DFT results

With r²SCAN, we obtain for Rb5CuBiAs in No. 160 a conventional cell volume (hexagonal axes, 24 atoms) of 921.2 Å³ and a volume per atom of 38.38 Å³.
Calculations on HgZnSSe in P3m1 with GGA-PBEsol yield a conventional cell volume (8 atoms) of 191.1 Å³ and a volume per atom of 23.89 Å³.
With GGA-PBEsol, we obtain for Fe2Ni3S2 in R-3m a conventional cell volume (hexagonal axes, Z = 3) of 265.2 Å³.
With r2SCAN+rVV10, we obtain for HgCdS2 in No. 122 a conventional cell volume of 404.2 Å³ and a number of atoms in the cell of 16.
Calculations on orthorhombic ruthenium ditelluride with r2SCANh yield a conventional cell volume (Z = 2) of 137.1 Å³.
With r²SCAN, we obtain for Ru4RhCoAl6 in No. 99 a conventional cell volume (12 atoms) of 156.6 Å³.
Calculations on K3MnPu2S6 in C2/m with r2SCAN+rVV10 yield a conventional cell volume of 600.7 Å³, a number of atoms in the cell of 24 and a volume per atom of 25.03 Å³.
With r²SCAN, we obtain for Ni3GaTeSe in No. 186 a conventional cell volume (Z = 2) of 211.6 Å³.
Calculations on rhombohedral BiFeO3 in R3c with GGA-PBEsol yield a conventional cell volume (hexagonal axes) of 363.0 Å³ and a number of formula units Z of 6.
Calculations on BiSe3 in R3m with GFN1-xTB (tight binding) yield a conventional cell volume (hexagonal axes) of 268.2 Å³ and a number of atoms in the cell of 12.
Calculations on VMnIrGa in No. 119 with r²SCAN yield a conventional cell volume (Z = 2) of 109.8 Å³.
With MACE-MPA-0 (machine-learned potential), we obtain for TiFe2Al in No. 123 a conventional cell volume (Z = 1) of 49.19 Å³.
Calculations on In4BiSb2Se in I-42m with SevenNet-0 (machine-learned potential) yield a conventional cell volume (16 atoms) of 589.8 Å³.
Calculations on ZnMoF6 in No. 148 with MACE-MPA-0 (machine-learned potential) yield a conventional cell volume (hexagonal axes, Z = 3) of 366.9 Å³.
Calculations on Li4Rh2Cd3Sn in No. 160 with r2SCAN+rVV10 yield a conventional cell volume (hexagonal axes, Z = 3) of 492.6 Å³.
With r²SCAN, we obtain for ZrCuZn3 in No. 11 a conventional cell volume of 151.6 Å³, a number of atoms in the cell of 10 and a volume per atom of 15.16 Å³.
Calculations on CsCl-type PdAl with MEAM (force field) yield a conventional cell volume of 26.47 Å³ and a number of formula units Z of 1.
With GGA-PBEsol, we obtain for K2TeIBr3 in Fmm2 a conventional cell volume (Z = 4) of 1034 Å³.
Calculations on magnesium hexafluorotitanate in No. 225 with r²SCAN yield a conventional cell volume (32 atoms) of 454.3 Å³.
Calculations on Cs3CuO in No. 194 with GGA-PBEsol yield a conventional cell volume (Z = 2) of 364.5 Å³.
Calculations on BaIn2Ir4Sn4 in No. 121 with MACE-MPA-0 (machine-learned potential) yield a conventional cell volume (Z = 2) of 498.2 Å³ and a volume per atom of 22.65 Å³.
Calculations on SrRhNiBi2 in No. 129 with r²SCAN yield a conventional cell volume (10 atoms) of 232.5 Å³.
With rev-vdW-DF2, we obtain for BaPb2O3 in No. 8 a conventional cell volume (12 atoms) of 235.1 Å³.
Calculations on Ba3SrZn2P2Sb2 in No. 6 with GGA-PBEsol yield a conventional cell volume of 317.3 Å³, a number of formula units Z of 1 and a volume per atom of 31.73 Å³.
Calculations on osmium diselenide in No. 58 with PET-OMat-S+D3(BJ) (machine-learned potential) yield a conventional cell volume of 110.8 Å³, a number of atoms in the cell of 6 and a volume per atom of 18.47 Å³.
Calculations on CuPt-ordered GaAlAs2 in R3m with MACE-MPA-0 (machine-learned potential) yield a conventional cell volume (hexagonal axes) of 282.3 Å³ and a number of formula units Z of 3.
With rev-vdW-DF2, we obtain for PbSnSe3 in R3m a conventional cell volume (hexagonal axes) of 408.6 Å³, a number of atoms in the cell of 15 and a volume per atom of 27.24 Å³.
Calculations on Cs2LiAgBr4 in No. 99 with r²SCAN yield a conventional cell volume (Z = 1) of 278.8 Å³.
With PBEsol+D3, we obtain for potassium metagallate in No. 164 a conventional cell volume (Z = 1) of 47.80 Å³.
With r²SCAN, we obtain for ZrTaPtZn in No. 99 a conventional cell volume (4 atoms) of 69.53 Å³.
With GGA-PBE, we obtain for YNi2 in Fd-3m a conventional cell volume of 371.1 Å³ and a number of formula units Z of 8.
With LDA, we obtain for L21 Co2MnGa a conventional cell volume of 172.9 Å³ and a number of atoms in the cell of 16.